Within r2SCAN+rVV10, CsSnSbI6 in P312 is found to have a mean atoms-in-molecules (AIM) basin volume for Cs of 41.6 Å3, a mean atoms-in-molecules (AIM) basin volume for Sn of 25.4 Å3, a mean atoms-in-molecules (AIM) basin volume for Sb of 23.5 Å3 and a mean atoms-in-molecules (AIM) basin volume for I of 54.6 Å3.